Simulation summary

[r2SCAN meta-GGA] CuAu6Zn3 [P21/m]: EFG Vzz (Cu) = 1.18 ×10²¹ V/m², quadrupole asymmetry parameter for copper = 0.70, Cu NQCC (absolute value) = 6.27 MHz, max. NQR freq. (Cu) = 3.39 MHz
[r2SCAN+rVV10] C7H4AgBrO3 [P21/c]: EFG Vzz (Ag) = -13.2 ×10²¹ V/m², quadrupole asymmetry parameter for silver = 0.34, EFG Vzz (Br) = 72.1 ×10²¹ V/m², quadrupole asymmetry parameter for bromine = 0.14, Br NQCC (absolute value) = 538 MHz, max. NQR freq. (Br) = 270 MHz
[r2SCAN meta-GGA] BaFeLa2N4 [Cmcm]: EFG Vzz (Ba) = 13.4 ×10²¹ V/m², quadrupole asymmetry parameter for barium = 0.00, Ba NQCC (absolute value) = 76.4 MHz, max. NQR freq. (Ba) = 38.2 MHz, EFG Vzz (La) = 5.55 ×10²¹ V/m², quadrupole asymmetry parameter for lanthanum = 0.10
[r2SCAN meta-GGA] Ir2PtV [P4/mmm]: EFG Vzz (V) = 0.67 ×10²¹ V/m², quadrupole asymmetry parameter for vanadium = 0.00, V NQCC (absolute value) = 0.846 MHz, max. NQR freq. (V) = 0.181 MHz
[r2SCAN meta-GGA] InRu6Ta5 [P2/m]: EFG Vzz (In) = -3.61 ×10²¹ V/m², quadrupole asymmetry parameter for indium = 0.56, In NQCC (absolute value) = 67.3 MHz, max. NQR freq. (In) = 10.9 MHz
[r2SCAN+rVV10] MoS6W2 [P3m1]: EFG Vzz (Mo) = -7.72 ×10²¹ V/m², quadrupole asymmetry parameter for molybdenum = 0.00, Mo NQCC (absolute value) = 4.11 MHz, max. NQR freq. (Mo) = 1.23 MHz
[r2SCAN meta-GGA] LaNb2Ru2 [I4/mmm]: EFG Vzz (La) = 6.11 ×10²¹ V/m², quadrupole asymmetry parameter for lanthanum = 0.00, La NQCC (absolute value) = 30.4 MHz, max. NQR freq. (La) = 6.52 MHz, EFG Vzz (Nb) = 10.5 ×10²¹ V/m², quadrupole asymmetry parameter for niobium = 0.00
[r2SCAN+rVV10] HgLi3Sb4Sr2 [P-4m2]: EFG Vzz (Sr) = -1.59 ×10²¹ V/m², quadrupole asymmetry parameter for strontium = 0.98, Sr NQCC (absolute value) = 11.7 MHz, max. NQR freq. (Sr) = 1.79 MHz
[r2SCAN meta-GGA] ScRhPtAu [Pmmm]: EFG Vzz (Sc) = -0.68 ×10²¹ V/m², quadrupole asymmetry parameter for scandium = 0.20, Sc NQCC (absolute value) = 3.59 MHz, max. NQR freq. (Sc) = 0.767 MHz, EFG Vzz (Rh) = -3.47 ×10²¹ V/m²
[r2SCAN+rVV10] C16H20NiO10 [P-1]: EFG Vzz (Ni) = 2.36 ×10²¹ V/m², quadrupole asymmetry parameter for nickel = 0.50, Ni NQCC (absolute value) = 9.24 MHz, max. NQR freq. (Ni) = 4.81 MHz
[r2SCAN meta-GGA] Fe4Hf3Nb [P4/mmm]: EFG Vzz (Nb) = -2.14 ×10²¹ V/m², quadrupole asymmetry parameter for niobium = 0.05, Nb NQCC (absolute value) = 16.5 MHz, max. NQR freq. (Nb) = 2.76 MHz
[r2SCAN meta-GGA] ErNaO12P4 [P21/c]: EFG Vzz (Na) = 0.77 ×10²¹ V/m², quadrupole asymmetry parameter for sodium = 0.93, Na NQCC (absolute value) = 1.95 MHz, max. NQR freq. (Na) = 1.10 MHz
[r2SCAN+rVV10] I6KTa [F-43m]: EFG Vzz (K) = 0.00 ×10²¹ V/m², EFG Vzz (Ta) = 0.00 ×10²¹ V/m², EFG Vzz (I) = 31.8 ×10²¹ V/m², quadrupole asymmetry parameter for iodine = 0.31, I NQCC (absolute value) = 528 MHz, max. NQR freq. (I) = 156 MHz
[r2SCAN+U] AgCuF6Fe [C2/c]: EFG Vzz (Ag) = 2.59 ×10²¹ V/m², quadrupole asymmetry parameter for silver = 0.49, EFG Vzz (Cu) = 28.6 ×10²¹ V/m², quadrupole asymmetry parameter for copper = 0.02, Cu NQCC (absolute value) = 152 MHz, max. NQR freq. (Cu) = 76.0 MHz
[r2SCAN+rVV10] C20H10CoN12 [P-1]: EFG Vzz (Co) = -12.3 ×10²¹ V/m², quadrupole asymmetry parameter for cobalt = 0.39, Co NQCC (absolute value) = 125 MHz, max. NQR freq. (Co) = 26.3 MHz
[r2SCAN meta-GGA] ZrFePt2 [P4/mmm]: EFG Vzz (Zr) = -1.93 ×10²¹ V/m², quadrupole asymmetry parameter for zirconium = 0.00, Zr NQCC (absolute value) = 8.23 MHz, max. NQR freq. (Zr) = 2.47 MHz, EFG Vzz (Fe) = 5.98 ×10²¹ V/m², quadrupole asymmetry parameter for iron = 0.00